PET-OMat-S (machine-learned potential) gives trigonal FeCoNi2 in P-3m1, trigonal a heat of formation of 0.00 eV per atom.